In0.5Ga0.5P/In0.3125Al0.5Ga0.1875P on GaAs(001) was studied in HSE06 + spin-orbit coupling, where its conduction band discontinuity ΔEc (positive if higher in In0.3125Al0.5Ga0.1875P) equals -0.0973 eV, its valence band discontinuity ΔEv (positive if higher in In0.5Ga0.5P) equals 0.226 eV, its calculated energy gap of In0.5Ga0.5P equals 1.94 eV and its calculated energy gap of In0.3125Al0.5Ga0.1875P equals 2.07 eV.
Within r2SCAN+rVV10 shifted to the HSE06 gap, HNO3 in P21/c is found to have a refractive index extrapolated to infinite wavelength of 1.62, an ε∞ of 2.61, a refractive index n (λ = 589 nm) of 1.64, a long-wavelength refractive-index anisotropy of 0.164, a birefringence Δn at 589 nm of 0.171 and an Abbe no. of 42.
Ni17B8 in Fm-3m was studied in revTPSS, where its E_form equals -0.16 eV per atom.
amorphous Al93Hf7 oxide was studied in r2SCAN+rVV10 (remark: a learned potential made the glass), where its density ρ equals 3.78 g/cm3.
Li on In's site in In3PO4 in P63 (in the growth that favours it most) was studied in r2SCAN with HSE06 band edges, where its E_f(q = 0, EF = E_VBM) equals 0.33 eV and its E_f(q = -2, EF = E_VBM) equals 2.90 eV.
AgCu2Ir in P4/nmm was studied in r2SCAN, where its E_form equals 0.03 eV per atom.
In3SrRb3I8 in R-3m was studied in r2SCAN+rVV10, where its E_above_hull equals 50 meV/atom, its atomisation energy per atom equals 2.84 eV per atom, its density ρ equals 3.97 g/cm3 and its formation energy per atom including spin-orbit coupling equals -1.222 eV per atom.
Within r2SCAN+SOC, Pd2LaMg2 in Fmmm is found to have a V/N of 21.5 Å3/atom.
melt-quenched amorphous boron-carbon-nitrogen-hydrogen (38 at.% B, 31 at.% C, 20 at.% N and 11 at.% H, 3.148 g/cm3) was studied in r2SCAN with HSE06's shift (remark: a learned potential made the glass; this method failed a lab check: refractive index), where its n(633 nm) equals 2.837.
Ge2In2S5 in P-3m1 was studied in OFR2 (remark: doubtful: it includes the strain energy of another functional's geometry), where its E_form equals -0.48 eV per atom.
Within HSE06, a silicon-for-aluminum substitution adjacent to a silicon-for-aluminum substitution in alpha-Al2O3 in R-3c is found to have a net magnetic moment of the defect with charge +2 of 0 μ_B and a net magnetic moment of the defect with charge -2 of 0 μ_B.
Within PBEsol+DMFT, BaCu3O4 in Cmmm is found to have a max. long-lived d moment (PM state) of 0.459 μ_B, a max. instantaneous d moment of 0.909 μ_B and a mass enhancement m*/m of 3.155.
The 193Ir Mössbauer spectrum of Hf3Ir2Si3 in Cmcm was studied in r2SCAN, where its Ir IS vs. Ir metal equals 0.23 mm/s.
Within r2SCAN + spin-orbit coupling, holes in CsCO2N5 in C2/c (remark: The holes are so heavy that they may hop rather than move in bands, which the calculation assumes) is found to have a S at carrier concentration 1e+18 cm⁻³ and T = 300 K of 862 μV/K, a S at carrier concentration 1e+19 cm⁻³ and T = 300 K of 663 μV/K, a S at carrier concentration 1e+20 cm⁻³ and T = 300 K of 465 μV/K and a S at carrier concentration 1e+21 cm⁻³ and T = 300 K of 264 μV/K.
Within HSE06, the (100) surface of KSb4F13 in I-4 (top layer F, then F, Sb and F, from the bulk band edges) is found to have a VBM depth below vacuum of 8.70 eV.
Within r2SCAN, InAu2Mg7 in I4/mmm is found to have a resistivity–mean free path product along the worst axis of 17.3 ×10⁻¹⁶ Ω m².
Within HSE06, Al2InBa3O8 in C2/m is found to have a calculated energy gap of 2.31 eV.
Within r2SCAN+rVV10, Sc2CeK2S6 in C2/m is found to have an E_above_hull of 33 meV/atom, an atomisation energy per atom of 5.04 eV per atom and a density ρ of 2.92 g/cm3.
Within r2SCAN, Np2Na3KS6 in C2/m is found to have a net spin moment of 0.00 μ_B/atom.
Within r2SCAN+rVV10, BeSiAsP in Cc is found to have a V/N of 17.7 Å3/atom.
Within PET-MAD-S 1.6 (machine-learned potential), HgCdMgSe3 in Imm2 is found to have a bulk modulus of 47 GPa.
Within r2SCAN, SnCuTi4N2 in P-6m2 is found to have a first-neighbor distance r(Ti–N) of 2.09 angstrom, a first-neighbor distance r(Ti–Cu) of 2.68 angstrom and a first-neighbor distance r(Ti–Sn) of 2.91 angstrom.
Within r2SCAN, Zn2CdO3 in Cmc21 is found to have a r2SCAN electronic dielectric constant of 5.19.
The neutral carbon vacancy (site 2 of 2) in GaV8C4 in P-1 (vs. pure elements, 26 atoms/cell) was studied in MACE-MPA-0 (machine-learned potential), where its E_form equals 2.14 eV.
Within r2SCAN, BiGaPd2Zr2 in I-42d is found to have a C11 of 179 GPa, a C12 of 95.0 GPa, a C13 of 93.0 GPa, a C33 of 178 GPa, a C44 of 62.1 GPa and a C66 of 62.3 GPa.
Within r2SCAN, Sn3Pd2Ca2 in C2/m is found to have an imaginary part of the interband dielectric function at 3 eV of 8.8 and an imaginary part of the interband dielectric function at 5 eV of 7.1.
Fm-3m LaSe(100) on P-3m1 SrMg2N2(0001) was studied in r2SCAN+rVV10 (remark: this method failed a lab check: work of separation), where its work per unit area to separate the interface into two free surfaces equals 0.766 J/m^2.
Ge substituting for In in InGa3 in P4mm (1 in 8) was studied in OFR2 (remark: doubtful: it includes the strain energy of another functional's geometry), where its substitution energy E_sub equals 0.47 eV.
Within r2SCAN+rVV10, TaP(001) on top of LaCuO3(01-12) is found to have a shortest interatomic distance across the interface of 1.95 angstrom.
Within r2SCAN, Al12Ga3Ag in P4/mmm is found to have a lightness (L*) of 97, a redness (a*) of 0.00, a b* of 0.00 and a metric chroma C*ab of 0.00.
K3Al2P3O12 in Pna21 was studied in r2SCAN, where its C44 equals 20.0 GPa, its C55 equals 26.9 GPa and its C66 equals 20.8 GPa.
Within r2SCAN, Ca4YPt5 in P4/mmm is found to have a shear modulus of elasticity of 34.4 GPa, an E of 90.6 GPa, a Poisson's ratio of 0.32, a density ρ of 9.70 g/cm3, a bulk modulus of 81.9 GPa and an elastic anisotropy (universal index) of 0.10.